Calculations on RaCoO3 in P63/mmc with r2SCAN+U yield a volume per atom of 14.0 Å3/atom.

Calculations on C18H14Cl2OTi in P-1 with hybrid DFT (HSE06) yield a calculated smallest direct gap of 3.25 eV and a calculated SOC-corrected band gap of 3.23 eV.

Calculations on MgB2O4 in Pbcn (at a temperature of 300 K) with DFT (r2SCAN) yield an upper cut-off frequency enclosing 50% of the integrated spectral thermal conductivity κ(ω) of 141 cm-1 and an upper cut-off frequency enclosing 90% of the integrated spectral thermal conductivity κ(ω) of 631 cm-1.

With hybrid DFT (HSE06), we obtain for tantalum replacing titanium in rhombohedral BaTiO3 (remark: further charges may be stable) an E_ZPL (hole capture, initial charge 0) of 3.37 eV, a d_FC (hole capture, initial charge state 0) of 0.84 eV, a mean phonon energy E_ph for capture of a hole by the 0 charge state of 78 meV, a Huang–Rhys factor S (lower bound, hole capture, q = 0) of 10.7, a ΔE_b (classical, nonradiative hole capture, q = 0) of 1.92 eV and a photoluminescence peak energy for radiative recombination of a valence-band hole with the defect in charge state 0 of 2.54 eV.

With DFT (r2SCAN), we obtain for Na3OsN2 in P2_1/c an energy above the ground-state hull of 49 meV per atom, an atomization energy per atom of 3.65 eV atom⁻¹, a calculated density of 4.71 g cm⁻³ and a ΔE_f with SOC of -0.153 eV atom⁻¹.

Calculations on SrMnSO6 in P312 with DFT (PBEsol) yield an orientationally averaged effective hole mass (harmonic average) of 2.496 mₑ, a G_Hill of 62.57 GPa, a VRH Young's modulus of 161.6 GPa, a C11 of 282.1 GPa, a C12 of 118.5 GPa and a C13 of 63.94 GPa.

Calculations on Sc5Sn3 in P6_3/mcm with r2SCAN+rVV10 yield a cohesive energy of 4.72 eV atom⁻¹.

With r2SCAN with HSE06 band edges, we obtain for Sb on Sn's site in Ca2SnO4 in Pbam (in the growth that favours it most) a formation energy E_f of the defect with charge +1 for a Fermi level at the top of the valence band of -3.42 eV and a formation energy E_f of the defect with charge -1 for a Fermi level at the top of the valence band of 4.95 eV.